formula & symmetry & case & method & remark & result \\
\hline
orthorhombic La₂Co₃ & Immm & - & r2SCAN meta-GGA & - & formation energy -0.02 eV per atom \\
P42/mnm MgF2(110) on F-43m CdSe(110) & - & - & r2SCAN+rVV10 with HSE06 band edges & - & valence offset (film less substrate) -5.17 eV; conduction offset (film less substrate) 3.07 eV \\
orthorhombic TaZrMo₂P₄ & Amm2 & - & DFT (PBEsol) & - & density of states within about 0.2 eV of the Fermi level 0.313 states/eV per atom; shear modulus (Hill average) 122.4 GPa; Young's modulus (Hill average) 305.2 GPa; Poisson's ratio (Hill average) 0.247; longitudinal speed of sound in a polycrystal 6.772 km/s; transverse speed of sound in a polycrystal 3.925 km/s \\
HfZrIrCu & F-43m & - & r2SCAN meta-GGA & - & elastic constant (C11) 219 GPa; elastic constant (C12) 148 GPa; elastic constant (C44) 48.7 GPa \\
triclinic C₆H₁₃N₃O₁₁P₂Zn₂ & P1̄ & - & r2SCAN+rVV10 & - & nearest neighbours (Zn–O) 1.90 Å \\
rhombohedral K₃(B₁₂H₁₂)Cl & R3̄m & - & r2SCAN meta-GGA & - & distance to the next valence band 0.00 eV \\
Sr4YZn5 & P4/mmm & - & r2SCAN meta-GGA & - & resistivity times mean free path along worst axis 26.2 ×10⁻¹⁶ Ω m² \\
rhombohedral Ba₄Nb₂WO₁₂ & R3m & p-type conduction & HSE06 + SOC & The holes are so heavy that they may hop rather than move in bands, which the calculation assumes & Seebeck coefficient at 900 K (doping 1e+18 per cm³) 854 μV/K; Seebeck coefficient at 900 K (doping 1e+19 per cm³) 656 μV/K; Seebeck coefficient at 900 K (doping 1e+20 per cm³) 457 μV/K; Seebeck coefficient at 900 K (doping 1e+21 per cm³) 256 μV/K \\
orthorhombic Hf₆FePt₂ & Amm2 & - & r2SCAN meta-GGA & - & magnetic moment 0.00 μB per atom \\
rhombohedral Sr₅InAl₈ & R3̄m & - & r2SCAN meta-GGA & - & interband ε2 (0.5 eV) 43; interband ε2 (0.75 eV) 40; interband ε2 (1 eV) 43; interband ε2 (1.25 eV) 27; interband ε2 (1.5 eV) 21; interband ε2 (2 eV) 21 \\
Ba2Pd5Ga4 & Fmmm & - & r2SCAN meta-GGA & - & field gradient Vzz (Ba) -8.18 ×10²¹ V/m²; field gradient's asymmetry (Ba) 0.86; quadrupole coupling size (Ba) 46.7 MHz; highest NQR line (Ba) 26.0 MHz; field gradient Vzz (Ga) -8.05 ×10²¹ V/m²; field gradient's asymmetry (Ga) 0.31 \\
tetragonal CdIn₅Ga₄ & P4/mmm & - & r2SCAN meta-GGA & - & nearest neighbours (In–Ga) 3.11 Å; nearest neighbours (Cd–Cd) 3.23 Å \\
orthorhombic YAu₃In & Pmmn & - & r2SCAN meta-GGA & - & formation energy -0.61 eV per atom \\
hexagonal La₂RuRh₃ & P6₃/mmc & - & r2SCAN meta-GGA & - & absorption of a small sphere in water (400 to 700 nm) 9.8 μm²/μm³; absorption of a small sphere in water (700 to 1350 nm) 3.3 μm²/μm³ \\
cubic Ni₈N & Fm3̄m & - & HSE12s & - & calculated band gap 0.00 eV \\
rhombohedral Ba₂TiTaS₆ & R3̄m & - & r2SCAN meta-GGA & - & band centre from the valence band top (filled shells, S 3p) -3.11 eV \\